DFT results

| crystal | symmetry | method | remark | result |
|---|---|---|---|---|
| tetragonal YZr2N3 | I4/mmm, No. 139 | SevenNet-0 (machine-learned potential) | - | cell volume V 156.6 Å³; number of formula units Z 2; volume per atom 13.05 Å³ |
| Zr3SnO8 | R-3 | DFT-PBEsol | - | cell volume V (hexagonal axes) 413.6 Å³; number of formula units Z 3 |
| NaCl-type rhodium monohydride | - | DFT-r2SCAN | - | cell volume V 64.96 Å³; number of atoms in the cell 8 |
| zinc-blende boron monophosphide | - | DFT-PBEsol | - | cell volume V (8 atoms) 92.37 Å³ |
| cubic Pt2BeSi | Fm-3m, No. 225 | DFT-r2SCAN | - | cell volume V 204.8 Å³; number of formula units Z 4 |
| Mn2GaAl2Ge | P4mm | DFT-PBE | - | cell volume V 90.45 Å³; number of formula units Z 1 |
| tetragonal AlSc4Zr | P4/mmm, No. 123 | rMS-RPBEl | - | cell volume V 139.5 Å³; number of atoms in the cell 6 |
| rhombohedral LaScO3 (lanthanum scandium oxide) | R3c, No. 161 | DFT-r2SCAN | - | cell volume V (hexagonal axes) 400.2 Å³; number of atoms in the cell 30; volume per atom 13.34 Å³ |
| orthorhombic Ta4CuAu2 | Cmmm, No. 65 | PET-OMat-S (machine-learned potential) | - | cell volume V 238.7 Å³; number of formula units Z 2; volume per atom 17.05 Å³ |
| Ru2ZnGa2 | P4/mbm | DFT-r2SCAN | - | cell volume V (Z = 2) 145.4 Å³; volume per atom 14.54 Å³ |
| monoclinic MgCdHf2Pt3 | Pm, No. 6 | DFT-PBEsol | doubtful: it relaxed to a cell whose proportions differ from the given one's by over 8% | cell volume V (14 atoms) 258.4 Å³ |
| cubic PdSnSe | P213, No. 198 | DFT-PBE | - | cell volume V 259.6 Å³; number of formula units Z 4 |
| tetragonal CoAu | P4/mmm, No. 123 | SevenNet-0 (machine-learned potential) | - | cell volume V (2 atoms) 29.59 Å³ |
| rhombohedral Pd3Se8 | R-3, No. 148 | DFT-r2SCAN | - | cell volume V (hexagonal axes) 710.5 Å³; number of atoms in the cell 33 |
| rhombohedral PbSnSe2 | R-3m, No. 166 | DFT-PBE | - | cell volume V (hexagonal axes, 12 atoms) 346.9 Å³ |
| monoclinic copper difluoride | P21/c, No. 14 | DFT-PBE | - | cell volume V (6 atoms) 74.52 Å³; volume per atom 12.42 Å³ |
| hexagonal MgNi2Al | P63/mmc, No. 194 | DFT-r2SCAN | - | cell volume V 110.1 Å³; number of atoms in the cell 8 |
| TiO2 | P3221 | PET-MAD-S 1.6 (machine-learned potential) | - | cell volume V 177.7 Å³; number of atoms in the cell 9 |
| orthorhombic SnSiO4 | Pmmm, No. 47 | MACE-MPA-0+D3(BJ) (machine-learned potential) | - | cell volume V 123.2 Å³; number of atoms in the cell 12 |
| orthorhombic CaCu | Cmcm, No. 63 | DFT-r2SCAN | - | cell volume V (Z = 4) 188.7 Å³ |
| cubic Mg2Cu6C | Fm-3m, No. 225 | DFT (LDA) | - | cell volume V 424.0 Å³; number of formula units Z 4 |
| orthorhombic LaPtO3 | Pbcm, No. 57 | DFT-r2SCAN | - | cell volume V (Z = 4) 299.6 Å³; volume per atom 14.98 Å³ |
| rhombohedral La2Mg15In2 | R-3m, No. 166 | DFT-r2SCAN | - | cell volume V (hexagonal axes, Z = 3) 1395 Å³; volume per atom 24.47 Å³ |
| trigonal SrAs2O6 | P-31m, No. 162 | DFT-r2SCAN | - | cell volume V 112.5 Å³; number of formula units Z 1 |
| YIn3 | I4/mmm | mBEEF | - | cell volume V 199.7 Å³; number of formula units Z 2 |
| tetragonal InAl3P4 | P-4m2, No. 115 | PET-OMat-S+D3(BJ) (machine-learned potential) | - | cell volume V 171.6 Å³; number of formula units Z 1 |
| In3BN4 | P-43m | LAK | - | cell volume V 103.4 Å³; number of atoms in the cell 8; volume per atom 12.93 Å³ |
| orthorhombic BaSrCdF6 | Imm2, No. 44 | DFT-PBEsol | - | cell volume V (18 atoms) 287.2 Å³; volume per atom 15.95 Å³ |
| CaAgSb | Pnma | r²SCAN+D3(BJ)-ATM | - | cell volume V (12 atoms) 294.3 Å³ |
| monoclinic MgCdZn2O4 | Pm, No. 6 | DFT-r2SCAN | - | cell volume V 103.2 Å³; number of atoms in the cell 8; volume per atom 12.90 Å³ |
| PbO | Fm-3m | Hartree-Fock | - | cell volume V (8 atoms) 151.7 Å³ |
| Sn3C2Ge | Cm | MACE-MPA-0 (machine-learned potential) | - | cell volume V 480.3 Å³; number of formula units Z 4; volume per atom 20.01 Å³ |